Q: What does r2SCAN give for V2MnB2 (Immm)?
A: The plasma frequency ω_p is 3.32 eV, the RMS Fermi velocity is 2.79 ×10⁵ m/s, the electrical resistivity times electron MFP is 13.4 ×10⁻¹⁶ Ω m², the plasma frequency along the direction where it is lowest is 3.06 eV, the ω_p,max is 3.53 eV and the resistivity scaling figure of merit ρλ for the best axis is 12.1 ×10⁻¹⁶ Ω m².

Task: estimate the r2SCAN result for Ca8 Fe3 N8 (C2/m, no. 12).
Answer: K_0 83 GPa

Task: estimate the vdW-DF-cx result for Sb1 Se3 Te1 (P2_1/m, no. 11).
Answer: magnetic moment per atom 0.00 μB per atom

Task: estimate the r2SCAN result for Ga7 Mg1 (Fm-3m, no. 225).
Answer: second-order elastic constant C11 71.1 GPa, second-order elastic constant C12 49.4 GPa and second-order elastic constant C44 10.2 GPa

Task: estimate the r2SCAN result for Ga1 Mg2 N4 Nb1 (Pmn2_1, no. 31).
Answer: effective mass of electrons 1.20 m0

Task: estimate the r2SCAN result for Ba1 Cu2 Ge2 (P4/nmm, no. 129).
Answer: volume-normalised absorption cross-section of a small spherical particle in water over 400–700 nm 24 μm²/μm³ and volume-normalised absorption cross-section of a small spherical particle in water over 700–1350 nm 6.3 μm²/μm³

Q: What does r2SCAN give for Am1 Ge1 Na1 O4 (Pnma, no. 62)?
A: The nearest-neighbour Ge–O distance is 1.74 Å, the nearest-neighbour Am–O distance is 2.26 Å and the nearest-neighbour Na–O distance is 2.41 Å.

Q: What does HSE06 give for Rb4P2S6·6H2O (P21/c)?
A: The calculated bandgap energy is 4.55 eV.

Task: estimate the WC result for As1 I6 Li2 Tl1 (R-3, no. 148) (+2% strain along the [0001] axis, no transverse cell relaxation).
Answer: energy relative to the unstrained structure 0.635 meV atom⁻¹ and axial stress under uniaxial loading (tensile positive) 0.300 GPa

Q: What does r²SCAN+rVV10 give for recoil-free γ-ray resonance absorption by tin-119 in Pd1 S4 Sn1 (C2/m, no. 12)?
A: The Sn Mössbauer isomer shift with respect to CaSnO3 or SnO2 is 1.24 mm/s, the Sn quadrupole splitting is -0.35 mm/s, the principal EFG component V_zz at the Sn site is 3.65 ×10²¹ V/m² and the tin electric field gradient (EFG) asymmetry parameter is 0.95.

Task: estimate the r²SCAN+U result for NiFe2(PO4)2 (P21/c).
Answer: K_0 101 GPa

Task: estimate the r²SCAN+rVV10 result for α-W(111) on a β-YSF(0001) substrate, fit 2 (remark: this method failed a lab check: work of separation).
Answer: work of separation W_sep 0.985 J/m^2